First-principles data

Within SevenNet-l3i5 (machine-learned potential), Pd (space group I4/mmm) is found to have a volume of the conventional unit cell (2 atoms) of 31.35 Å³ and a volume per atom of 15.67 Å³.